Formula  Space group  System  Theory  Remark  Result
Ti3Hf3C4  P3m1  on the lattice of Ti3V3C4  HSE03  -  density of electronic states g(E) within roughly 0.2 eV on either side of the Fermi level 0.216 states/eV per atom
CdAlSbSe  #160  conduction-band electrons  r²SCAN+SOC  The undoped crystal's own electrons and holes change the coefficient by 10 μV/K or more up to 10¹⁸ per cm³ at 900 K, and the second set's often at heavier doping and lower temperature too. Those values hang on the gap, and on giving electrons and holes the same relaxation time. r2SCAN usually makes a gap too narrow. HSE06 gives these bands a gap of 1.06 eV  thermopower S with 1e+18 carriers/cm³ at 300 K -237 μV K⁻¹; thermopower S with 1e+19 carriers/cm³ at 300 K -86 μV K⁻¹; thermopower S with 1e+20 carriers/cm³ at 300 K -25 μV K⁻¹
AgCu2PS4  #121  S_i defect  HSE06 hybrid DFT  -  (+1/0) donor level above the valence band 0.47 eV; (+1/0) donor level below the conduction band 2.06 eV; (0/-2) transition level above the valence band 2.12 eV; (0/-2) transition level below the conduction band 0.42 eV
LaRuGe  #139  -  r2SCAN meta-GGA  -  K0 68 GPa
Li8MnO6  #148  -  r²SCAN+U  -  magnetic moment per atom 0.2 Bohr magnetons per atom
GdIn3  Pm-3m  -  HSE06 hybrid DFT  in its own antiferromagnetic order  magnetic moment per atom 0.0 Bohr magnetons per atom
Li14Mn2O9  #147  (0001) plane strained biaxially by +2%  HISS  -  maximum atom-resolved spin moment 4.135 μB; E_strain 3.371 meV atom⁻¹; average in-plane stress (tensile positive) 2.848 GPa
MnRuAl3  #107  -  r²SCAN, with independent particles  -  k (film, λ = 193 nm) 2.29; 193 nm refractive index (RI) of the film 2.10; film thickness required to reach an optical density of 3 at 193 nm 46 nm
HfPd8Zn2  #12  -  r2SCAN meta-GGA  -  average Bader charge of Hf 1.88 e; average Bader charge of Pd -0.36 e; average Bader charge of Zn 0.51 e
Sb2TeS2  R3m  -  r2SCAN meta-GGA  -  powder d_eff 619 pm/V; max. d_SHG (all polarizations parallel) 918 pm/V; Miller's delta 0.082 pm/V
MgHfO3  R3c  -  r2SCAN meta-GGA  -  lattice thermal conductivity κa at 300 K from r2SCAN BTE calculations 11.36 W/m-K; κ_lat,b (300 K, BTE, r2SCAN) 11.36 W/m-K; κL along c at 300 K (r2SCAN-BTE) 13.54 W/m-K; Λ50 at 300 K (phonon BTE, r2SCAN) 72.9 nm; κL (avg., isotopically pure, 300 K, r2SCAN-BTE) 12.19 W/m-K; relative weight of four-phonon processes in the scattering of heat-conducting phonons at 300 K (r2SCAN Boltzmann transport) 4.0 %
Ra2ZnIrO6  Fm-3m  -  r2SCAN meta-GGA  -  hull distance 3 meV atom⁻¹; cohesive energy 4.76 eV atom⁻¹; mass per unit volume 9.65 g/cm^3; formation enthalpy with spin-orbit coupling -1.914 eV atom⁻¹
YNi2Si2  I4/mmm  -  r2SCAN meta-GGA  -  ωp 5.1 eV; RMS Fermi speed 0.48 ×10⁶ m/s; density of states at the Fermi level for both spins 0.65 per eV per atom; electron-phonon coupling strength 0.38; transport electron-phonon coupling constant 0.43; energy below which phonons contribute 50% of the transport coupling constant λtr 19 meV
ZnNiP4O12  #15  (11-1) facet, top layer O (out of PO), then P, O, O (out of ZnO), half a plane of O and 2 O, from the bulk band edges  HSE06 hybrid DFT  -  VBM depth below vacuum 10.4 eV
Li3V5O8  #12  -  r²SCAN+U shifted to the HSE06 gap  -  static refractive index n(0) 2.86; optical dielectric constant 8.18; long-wavelength birefringence 1.221; birefringence at a wavelength of 589 nm 1.403; absorption threshold for vertical transitions at α = 1 μm⁻¹ 1.20 eV; calculated optical absorption onset relative to Eg 0.15 eV
MnZrO3  #161  -  HSE06, on the structure from r²SCAN, of the electrons alone, at long wavelengths  -  double refraction 0.045; optical index n 2.089
YScAl2C2O2  #166  -  HSE06 hybrid DFT  -  calculated energy band gap 1.4 eV
cubic MgS (100)/cubic AlSb (110) stack  -  -  r²SCAN+rVV10  -  work of separation per unit area 0.249 J/m2; shortest film–substrate distance 2.44 angstrom; interface dipole barrier -0.647 eV
Sr2NiOsO6  #148  -  r²SCAN+U  -  magnetic moment per atom 0.4 Bohr magnetons per atom
EuSe  #221  -  r²SCAN+rVV10  -  reflectivity (450 nm) 29 %; reflectivity (550 nm) 25 %; reflectivity (633 nm) 20 %; reflectivity (650 nm) 20 %
BaSrSn2Se4  #10  V_Se defect, 2n site at (0.26, 0.5, 0.26), growth conditions most favorable to the defect  r²SCAN+rVV10 with HSE06 band edges  further charges may be stable; By its imaginary polar vibration the perfect crystal would distort at 0 K, and these numbers are for the undistorted form  energy of formation for net charge +2 with the electron chemical potential at the VBM 0.26 eV; energy of formation for net charge +1 with the electron chemical potential at the VBM 1.34 eV; energy of formation for net charge 0 with the electron chemical potential at the VBM 2.25 eV
CaRh3Ge2  #191  uniaxial ε_[0001] = -3%, ε⊥ = 0  OFR2  -  calculated energy band gap 0.0 eV
ordered Hg0.75Zn0.25Se  #160  -  SevenNet-0 (machine-learned potential)  -  heat of formation -0.3 eV atom⁻¹
Ba4Cu3O6Se  Im-3m  -  r2SCAN meta-GGA  -  σ_abs/V for a small spherical nanoparticle in water at λ = 400–700 nm 7.4 μm²/μm³; σ_abs/V for a small spherical nanoparticle in water at λ = 700–1350 nm 15 μm²/μm³
CaY2Au4Zn  R-3m  -  r2SCAN meta-GGA  -  optical dielectric constant (real part, 633 nm) -7.3; imaginary part of the dielectric constant at a wavelength of 633 nm 11
NiAl(110) on HfO2(100) (polar orthorhombic hafnia structure)  -  -  r²SCAN+rVV10 with HSE06 band edges  -  ΦBn 1.81 eV
Na3SbO3  #217  F_O defect, in the growth environment that most promotes this defect  r²SCAN with HSE06 band edges  -  energy of formation for net charge 0 with the electron chemical potential at the VBM 1.25 eV; energy of formation for net charge -1 with the electron chemical potential at the VBM 4.08 eV
Rb3In3SnO8  #166  Sn-119 Mossbauer data  r2SCAN meta-GGA  -  isomer shift at Sn nuclei (CaSnO3 or SnO2 standard) 0.32 mm/s; Sn quadrupole splitting -0.54 mm/s; main component Vzz of the EFG tensor at Sn 6.46 ×10²¹ V/m²; EFG asymmetry parameter η at the Sn site 0.00
Tl3Bi3TiS8  #166  -  r²SCAN+rVV10  -  heat of formation -0.7 eV atom⁻¹
hexagonal BiPO4  #152  -  r²SCAN+SOC  -  valence-band spin splitting 4 meV; k-linear spin-splitting coefficient of the valence band 0.12 eV Å; magnitude of the conduction-band spin splitting 0.00 meV
RbUOsO6  #74  -  r2SCAN meta-GGA  -  main component Vzz of the EFG tensor at Rb 0.35 ×10²¹ V/m²; unsigned quadrupole coupling constant (QCC) of Rb 1.11 MHz; maximum rubidium nuclear quadrupole resonance (NQR) frequency 0.564 MHz
UOS  #129  -  r2SCAN meta-GGA  -  L* 60; CIELAB a* (+ red, − green) -1; b* value -2; chroma C* 2